Calculated properties

Ni7Pt [P4/mmm] by SevenNet-0 (machine-learned potential) -> unit cell volume (Z = 1) 91.68 Å³
Al$_{2}$LaSi$_{2}$ [#164] by r2SCAN -> unit cell volume 108.8 Å³, number of formula units Z 1, volume per atom 21.75 Å³
Li$_{2}$PdSi [#216] by r2SCAN -> unit cell volume 206.2 Å³, number of formula units Z 4
Mg2ZnN2 [C2/m] by r2SCAN -> unit cell volume 265.2 Å³, number of atoms in the cell 20